First-principles data

V3MnRu2 (P4/mmm) by r²SCAN => shear modulus G 100 GPa, Young's modulus of elasticity 252 GPa, Poisson's ratio (μ) 0.25, density 8.54 g cm⁻³, hydrostatic bulk modulus 171 GPa, AU 0.01
ordered SnS0.2Se0.6Te0.2 (I4mm, no. 107) by r²SCAN => calculated band gap 0.17 eV
monolayer InSe on Ni(111) by r2SCAN+rVV10 => work per unit area to rigidly separate the interface 1.035 J m⁻², interfacial separation d_int 2.226 Å, WF of the contact 5.036 eV, vacuum level change (sheet-covered minus bare surface) -0.512 eV
Bi4Pt3Te2 (P31m, no. 157) by r2SCAN+rVV10 => total magnetic moment per atom 0.00 μB per atom
(100)-oriented RhZrSi surface (Pnma, no. 62), outermost layer Zr, subsurface Rh by r²SCAN => surface energy per unit area 2.53 J m⁻²
Ru2ScP2 (I4/mmm, no. 139) by r²SCAN => volume 14.7 A^3/atom
MnCa2BaCl8 (P2/m, no. 10) by r2SCAN+U+rVV10 => volume 28.1 A^3/atom
Ca3SiO4Cl2 (P21/c) by r²SCAN => energy above hull (E_hull) 9 meV/atom, cohesive energy per atom 5.64 eV atom⁻¹, density 2.86 g cm⁻³
SnZnTe2 (R-3m, no. 166), 2:2 superlattice by r²SCAN => density of states within about 0.4 eV of the Fermi energy 0.204 states/eV per atom
Ir3CaB2 (P6/mmm, no. 191) by r²SCAN => dNN(Ir–B) 2.18 Å, smallest calcium–calcium separation d_min 2.92 Å
NiAs-type magnesium selenide (P6_3/mmc, no. 194), neutral Mg vacancy defect (v_Mg), calculated in a cell of 36 atoms by GGA-PBEsol (remark: doubtful: the moment doesn't fit the electron count, so bands are partly filled on this k-mesh) => net magnetic moment of the simulation cell (spin only) 0.773 μ_B, maximum spin magnetic moment on a single atom 0.082 μ_B
Ga7Ag4Cu (P-3m1, no. 164) by r²SCAN => dNN(Cu–Ga) 2.56 Å, smallest gallium–gallium separation d_min 2.77 Å, dNN(Ag–Ga) 2.78 Å
GeSiC (P3m1, no. 156), ε = -3% along [0001], all other strain components zero by r²SCAN => min. optical phonon freq. at Γ (imag. as negative) 86.84 cm^-1
InSe2 (C2/m, no. 12), electron transport by HSE06 + spin-orbit coupling => 600 K Seebeck coefficient when doped to 1e+18 carriers per cubic centimeter -395 μV/K, 600 K Seebeck coefficient when doped to 1e+19 carriers per cubic centimeter -211 μV/K, 600 K Seebeck coefficient when doped to 1e+20 carriers per cubic centimeter -120 μV/K, 600 K Seebeck coefficient when doped to 1e+21 carriers per cubic centimeter -74 μV/K
GeV4Se4S4 (F-43m) by r²SCAN => V local moment 1.69 μ_B, Se local moment -0.12 μ_B, S local moment -0.06 μ_B
HfTa4Nb2C7 (C2/m), neutral Ta vacancy (site 2 of 2), 28-atom cell, from the pure elements by GGA-PBEsol => formation energy E_f 5.03 eV
HoTlSe2 (R-3m, no. 166) by r2SCAN+rVV10 => dNN(Ho–Se) 2.85 Å, dNN(Tl–Se) 3.28 Å
(101)-oriented Bi4Ba10O3 surface (I4/mmm, no. 139), outermost layer a half-occupied layer of BaO, subsurface Ba, BaO and Ba by r2SCAN+rVV10 => WF 2.57 eV
C15H9ClN4O (P-1, no. 2) by r2SCAN+rVV10 => volume 10.8 A^3/atom
V2Ti2C3 (C2/m, no. 12) by r²SCAN => Fermi-level density of states 0.36 per eV per atom
PuLuO4 (P4/mmm, no. 123) by r²SCAN => energy above hull (E_hull) 0.0 meV/atom, cohesive energy per atom 6.61 eV atom⁻¹, density 11 g cm⁻³, formation energy with SOC -3.499 eV atom⁻¹
NbNaS2 (P6_3/mmc, no. 194) by r²SCAN => mean on-site force constant Φii of Na 50 N/m, mean on-site force constant Φii of Nb 308 N/m, mean on-site force constant Φii of S 172 N/m
KSrB3H12 (Pna2_1, no. 33) by r²SCAN => hole effective mass along [001] 3.7 m_e, effective mass of holes in the b direction 7.1 m_e, hole mass along the a-axis 7.1 m_e
Ba2LaMnSe5 (Cmc21) by r2SCAN+rVV10 => B/G 2.37, longitudinal sound velocity 3.43 km/s, transverse elastic wave velocity vt 1.78 km/s, average speed of sound 1.99 km/s, characteristic Debye temperature Θ 191 K, minimum lattice contribution to the thermal conductivity 0.40 W m⁻¹ K⁻¹
Ba4SSe3 (Cmmm), -2.4% biaxial strain in the (100) plane by GGA-PBEsol => min. optical phonon freq. at Γ (imag. as negative) 47.27 cm^-1, orientationally averaged electronic relative permittivity εr,∞ 5.488, static refractive index n(0) averaged over directions 2.343
SrO3 (Aea2) by r²SCAN => centre wavenumber of the strongest Raman band 917 cm^-1, percentage share of the strongest Raman line in the spectrum's area 25, Raman efficiency dS/dΩ of the most intense line 93 ×10⁻⁹ per cm per sr, total Raman scattering efficiency 370 ×10⁻⁹ per cm per sr, mean optical dielectric constant 2.86
(110)-oriented V2Ni2SrO8 surface (I4_1cd, no. 110), outermost layer a half-occupied layer of O, subsurface O (out of NiV2O4), NiV2O3 (out of NiV2O4), a half-occupied layer of O, O, Sr2Ni2O2, O and 2 O by r2SCAN+U => surface energy per unit area 1.24 J m⁻²
AgSiP (R3m, no. 160) by r2SCAN shifted to the HSE06 gap => long-wavelength limit of the optical refractive index n∞ 3.33, electronic dielectric constant 11.1, n at 589 nm 4.00, optical birefringence (λ → ∞) 0.111, birefringence Δn at 589 nm 0.342, photon energy hν at the 1 per micron onset of direct absorption 1.72 eV
C16H11BrO (Pc, no. 7) by r2SCAN+rVV10 => magnitude of e²qQ/h at the Br site 537 MHz, highest NQR transition frequency for Br 269 MHz
ScO2 (C2/m), +3% uniaxial strain along [100], other dimensions held by PET-OMat-S+D3(BJ) (machine-learned potential) => min. optical phonon freq. at Γ (imag. as negative) 189.5 cm^-1
Tl3AsS4 (Pnma, no. 62) by r2SCAN+rVV10 => Tl root mean square displacement (1D RMSD) at 0 K 0.048 Å, As root mean square displacement (1D RMSD) at 0 K 0.044 Å, S root mean square displacement (1D RMSD) at 0 K 0.062 Å
SnNi2Cd3O7 (R-3m, no. 166), start: HSE06 by spin-polarised G0W0@HSE06 (with r2SCAN+U's spin-orbit coupling added) => SOC-corrected G₀W₀ bandgap (HSE06 starting point) 2.20 eV, energy separation between spin-up and spin-down conduction band minima from one-shot GW on HSE06 with spin-orbit interaction 0.00 eV, E(lowest empty d) − E_CBM (G₀W₀/HSE06 + SOC) 2.46 eV